Crystal; Symmetry; Method; Result
tetragonal hafnium oxide; -; SevenNet-l3i5+D3(BJ) (machine-learned potential); "unit cell volume 66.15 Å³; number of atoms in the cell 6"
Ba3HfSn2O9; P4/mmm; SevenNet-0 (machine-learned potential); "unit-cell volume 221.0 Å³; number of formula units Z 1"
platinum(II) iodide; Pnma; r²SCAN+rVV10; cell volume (Z = 4) 416.5 Å³
YGeTaO₆; P312; HSE06 hybrid DFT; "unit cell volume 109.1 Å³; number of atoms in the cell 9; volume per atom 12.13 Å³"
TaNb; Cmme; MS-PBEl; "unit cell volume 142.2 Å³; number of atoms in the cell 8; volume per atom 17.78 Å³"
SrHfSb2S2; P4mm; DFT (PBEsol); "volume of the unit cell (Z = 1) 141.5 Å³; volume per atom 23.58 Å³"
LaBi(BO₃)₂; P2₁; DFT (PBE); "unit cell volume 260.2 Å³; number of formula units Z 2"
K₄PdPtS₄; Cm; DFT (PBEsol); unit-cell volume (20 atoms) 486.4 Å³
fcc iridium; Fm3̄m; r2SCAN meta-GGA; cell volume (4 atoms) 56.76 Å³
ordered Hf₀.₅Ti₀.₅O₂; C2/m; r2SCAN meta-GGA; "unit cell volume 315.0 Å³; number of atoms in the cell 24"
InAlO₃; C2/m; PW91; "volume of the unit cell 227.2 Å³; number of formula units Z 4"
BaCuSn₃; I4mm; r2SCAN meta-GGA; "cell volume V (10 atoms) 269.5 Å³; volume per atom 26.95 Å³"